Formula; Symmetry; System; Theory; Result
NbRu₅Si₄; P4/mmm; -; DFT (r2SCAN); "energy above hull 20 meV/atom; cohesive energy 6.27 eV/atom; states at Fermi level 0.35 per eV per atom; unenhanced Sommerfeld coefficient 8.3 mJ/(mol K²); density 9.07 g/cm³"
Ti₆MoCo₅; Immm; (0 0 1)-oriented surface, film thickness 6.3 Å; PBEsol+DMFT; electronic heat capacity coefficient γ 23.81 mJ/(mol K²)
Ti₂PdPtCu₂In₂; P-4m2; -; DFT (r2SCAN); "energy above hull 33 meV/atom; cohesive energy 4.43 eV/atom; states at Fermi level 0.47 per eV per atom; unenhanced Sommerfeld coefficient 8.96 mJ/(mol K²); density 9.93 g/cm³; formation energy with spin-orbit coupling -0.464 eV/atom"
TlSrF₅; C2/c; -; DFT (r2SCAN); "vibrational entropy (50 K) 17.5 J/(mol K); vibrational entropy (100 K) 57.4 J/(mol K); vibrational entropy (200 K) 135.1 J/(mol K); vibrational entropy (298 K) 193.9 J/(mol K); vibrational entropy (600 K) 308.7 J/(mol K); vibrational entropy (1000 K) 396.2 J/(mol K)"